Calculated properties

Crystal  Symmetry  Method  Hydrogenic acceptor binding energy [meV]  aB* of a hydrogen-like acceptor [Å]  Eb (hydrogenic donor) [meV]  Orbit radius of a donor electron in the hydrogenic model [Å]  Effective static dielectric constant seen by a point charge
orthorhombic Zn2GaAsS2  Imm2  r2SCAN meta-GGA  73.6  8.6  19.8  35.7  10.2